Simulation summary

bulk Janus 3R-molybdenum sulfide selenide, for T = 300 K; r2SCAN+rVV10; cubic forces at classical thermal displacements percent of harmonic: 12; four phonon percent of heat carrying phonons scattering: 1; tunnelling percent of conductivity: 0.00
Cu2Si2AsP3 (C2), at 600 K; r2SCAN; cubic forces at classical thermal displacements percent of harmonic: 28; four phonon percent of heat carrying phonons scattering: 13; tunnelling percent of conductivity: 3